{"compound": "Ta2VBi", "space_group": "R-3m", "method": "r2SCAN+rVV10", "magnetic moment per formula unit [μB]": 0.00}
{"compound": "LiCrTe2", "space_group": "P-3m1, No. 164", "method": "DFT (r2SCAN)", "total magnetic moment [μB/formula unit]": 0.00}